First-principles data

A (10-14) slab of U2SbTe (R-3m) was studied in DFT-r2SCAN, where its ΔE_N* (r2SCAN) equals -0.56 eV.